First-principles data

Crystal & Symmetry & System & Theory & Remark & Result & measured \\
\hline
ZrIr3B & Pm-3m & - & r²SCAN, from the Fermi surface & - & mean plasma frequency 0.91 eV & - \\
PbCdSe2 & R-3m & - & PBEsol & - & ΔE_f -0.50 eV per atom & - \\
WTe2 & - & ultrathin sheet & SCAN & - & E_vac − E_VBM 4.82 eV & - \\
Ca3C3S & P2_1/m & non-spin-polarized & r²SCAN & - & volume per atom 18.3 Å3/atom & - \\
NdCdOBr3 & P-3m1 & - & r²SCAN & - & ΔE_f -2.09 eV per atom & - \\
SiGe7 & P3m1 & - & vdW-DF2 & - & theoretical band gap 0.00 eV & - \\
ThRh(110) surface & Pm-3m & - & r²SCAN+rVV10 & - & surface formation energy 1.08 J m-2 & - \\
Li5SiN3 & Imm2 & - & r²SCAN & - & net spin moment 0.00 Bohr magnetons per atom & - \\
AlB7N8 & Imm2 & - & LDA & - & volume per atom 9.4 Å3/atom & - \\
Zr2VCo3 & R-3m & - & r²SCAN & - & mass density 7.96 g/cm³; energy above the convex hull of competing phases 51 meV atom⁻¹; atomisation energy per atom 5.25 eV per atom; D(E_F) 0.87 per eV per atom & - \\
GaP, doped with 10^18.25 cm⁻³ Zn, grown at 850 °C with anion share 0.7 & - & - & VASP (PBEsol) & - & log10 of the hole concentration in cm⁻³ 18.14; acceptor ionization energy 0.0404 eV; log₁₀(compensating charge density/cm⁻³) 13.79; supersaturation expressed as a chemical potential difference -0.825 eV & - \\
Rb2CrMnAs2 & Pccm & - & r²SCAN+rVV10 & - & theoretical band gap 0.00 eV & - \\
La3Po4 & Cmmm & - & r²SCAN & - & volume per atom 41.1 Å3/atom & - \\
PdPtSn2 & P-3m1 & - & LDA & - & N(E) within ~0.2 eV of E_F 0.416 states/eV per atom; average Fermi velocity 8.792 10⁵ m/s & - \\
Sr7Hg3S10 & Pm & - & r²SCAN & - & mass density 4.72 g/cm³; energy above the convex hull of competing phases 59 meV atom⁻¹; atomisation energy per atom 3.91 eV per atom & - \\
Sr2CmTaO6 & P1 & - & r²SCAN & - & mass density 7.94 g/cm³; energy above the convex hull of competing phases 25 meV atom⁻¹; atomisation energy per atom 6.56 eV per atom & - \\
TlAgTe & P4/nmm & - & HSE06 & - & theoretical smallest direct band-gap energy E_g,dir 1.57 eV & - \\
Gd2Os3Ir6B6 & P6/mmm & - & r²SCAN & the magnetic order is undecided & net spin moment 0.76 Bohr magnetons per atom & - \\
NaHfF5 & C2/c & - & r²SCAN & - & ΔE_f -3.74 eV per atom & - \\
Ba2MnReSb4 & I-4m2 & -0.75% uniaxial strain along [110] & PBE & - & N(E) within ~0.2 eV of E_F 0.561 states/eV per atom; spin polarisation in the vicinity of the Fermi level -0.72 %; largest local spin magnetic moment μ_spin 3.264 μ_B; strain energy per atom 0.467 meV atom⁻¹; uniaxial stress (tension positive) -0.589 GPa & - \\
CuFeF6 & P2/c & - & r²SCAN+U & - & mass density 4.08 g/cm³; energy above the convex hull of competing phases 0 meV atom⁻¹ & - \\
LiNbO3-type LiReO3 & - & - & r²SCAN & - & mass density 8.02 g/cm³; atomisation energy per atom 5.39 eV per atom & - \\
Li3Mn2O5 & P-1 & - & r²SCAN+U & - & ΔE_f -2.16 eV per atom & - \\
hcp Mg & - & - & PBEsol & - & electrical resistivity at 300 K 3.7 μΩ·cm & resistivity = 4.35 μΩ cm (hcp, 293 K) \\